First-principles data

We ran r2SCAN+rVV10 on KLiThTe3 (P21/m) and found that its calculated band gap is 1.7 eV. When ScHfCu2 (Fm-3m) is calculated with DFT (r2SCAN), the 450 nm reflectance is 33 %, the 550 nm reflectance is 43 %, the 633 nm reflectance is 44 % and the 650 nm reflectance is 47 %. We ran DFT (r2SCAN) on RbAu2Pb2 (C2/m) and found that its V_zz at the Rb nucleus is -5.02 ×10²¹ V/m², its quadrupole asymmetry parameter for rubidium is 0.41, its Rb quadrupolar coupling magnitude is 16.2 MHz, its highest Rb NQR frequency is 8.33 MHz, its V_zz at the Pb nucleus is 21.4 ×10²¹ V/m² and its quadrupole asymmetry parameter for lead is 0.83. When YScAg2 (P4/mmm) is calculated with DFT (r2SCAN), the 450 nm reflectance is 34 %, the 550 nm reflectance is 40 %, the 633 nm reflectance is 51 % and the 650 nm reflectance is 53 %. When CaIrP (P213) is calculated with DFT (r2SCAN), the net spin moment is 0.0 μ_B/atom. We ran r2SCAN+rVV10 on Cs2UO2Br4 (P21/c) (for T = 300 K) and found that its median mean free path of heat-carrying phonons is 5.7 nm and its median lifetime of the phonons responsible for heat conduction is 4.3 ps. We ran HSE06 with spin–orbit coupling on holes in Sr2CaP4 (Fdd2) and found that its thermopower S with 1e+18 carriers/cm³ at 300 K is 664 μV K⁻¹, its thermopower S with 1e+19 carriers/cm³ at 300 K is 466 μV K⁻¹, its thermopower S with 1e+20 carriers/cm³ at 300 K is 270 μV K⁻¹ and its thermopower S with 1e+21 carriers/cm³ at 300 K is 85 μV K⁻¹. When NaPuO2(CO3) (P63/mmc) is calculated with DFT (r2SCAN), the atomic volume is 13 Å³/atom. We ran r2SCAN+rVV10 on a (102)-oriented Cu2CdSnTe4 surface (I-42m) and found that its surface energy per unit area is 0.5 J m-2. We ran HSE06 with spin–orbit coupling on HgGa4As4Se (R3m) and found that its 600 K thermoelectric power (TEP) without doping is -614 μV K⁻¹ and its 900 K thermoelectric power (TEP) without doping is -426 μV K⁻¹. We ran r2SCAN with HSE06 band edges on Tl on Pb's site in AgPbAsS3 (P21/c) and found that its donor level (+1/0) above E_v is 0.32 eV, its donor level (+1/0) below E_c is 1.76 eV, its acceptor level (0/-1) above E_v is 0.34 eV and its acceptor level (0/-1) below E_c is 1.74 eV. We ran hybrid DFT (HSE06) on Co on Hf's site in Hf3ZrO8 (I-42m) (site 4d at 0 0.5 0.25) (remark: further charges may be stable) and found that its emission bandwidth at 300 K for electron capture by a center of charge -1 is 0.72 eV.